PET-OMat-S (machine-learned potential) predicts that CrPtPd6 [P4/mmm, tetragonal] has a unit-cell volume (8 atoms) of 120.4 Å³.
rev-vdW-DF2 gives ScGe2BiSe5 [P3m1] a unit-cell volume of 226.3 Å³ and a number of formula units Z of 1.
RPBE predicts that BN [F-43m] has a unit-cell volume of 48.06 Å³, a number of atoms in the cell of 8 and a volume per atom of 6.008 Å³.
SOGGA predicts that Ti6VMoC4 [R3m] has a unit-cell volume (hexagonal axes, 36 atoms) of 445.4 Å³ and a volume per atom of 12.37 Å³.
PBE predicts that chalcopyrite silver gallium disulfide [I-42d, tetragonal] has a unit-cell volume (Z = 4) of 354.7 Å³ and a volume per atom of 22.17 Å³.
r²SCAN gives Y3Mg2Os [P4/mmm, tetragonal] a unit-cell volume of 152.1 Å³ and a number of formula units Z of 1.
r²SCAN predicts that In2N [P3m1, trigonal] has a unit-cell volume (12 atoms) of 235.6 Å³.
HSE06+D3 gives Sn11TeS24 [R-3, rhombohedral] a unit-cell volume (hexagonal axes, 108 atoms) of 2365 Å³.
r²SCAN predicts that Er3Tl4 [R-3, rhombohedral] has a unit-cell volume (hexagonal axes, 42 atoms) of 1094 Å³ and a volume per atom of 26.04 Å³.
SevenNet-0 (machine-learned potential) predicts that In3Al2GaSb6 [P31m, trigonal] has a unit-cell volume (Z = 1) of 399.4 Å³.
PBE predicts that YCu4Zn [P-6m2, hexagonal] has a unit-cell volume of 92.70 Å³, a number of formula units Z of 1 and a volume per atom of 15.45 Å³.
PBE gives Ta4Nb2N3 [C2/m, monoclinic] a unit-cell volume of 243.1 Å³ and a number of atoms in the cell of 18.
vdW-DF3-opt2 gives fluorite-type titanium(II) hydride a unit-cell volume of 85.08 Å³, a number of formula units Z of 4 and a volume per atom of 7.090 Å³.
r²SCAN predicts that La3ScAl8 [R3m, rhombohedral] has a unit-cell volume (hexagonal axes) of 769.3 Å³, a number of formula units Z of 3 and a volume per atom of 21.37 Å³.
GFN1-xTB (tight binding) predicts that Ge3Sn3Si2 [Cm] has a unit-cell volume of 422.2 Å³ and a number of formula units Z of 2.
PBEsol predicts that AgCu4NiSn2 [Amm2, orthorhombic] has a unit-cell volume (16 atoms) of 229.3 Å³.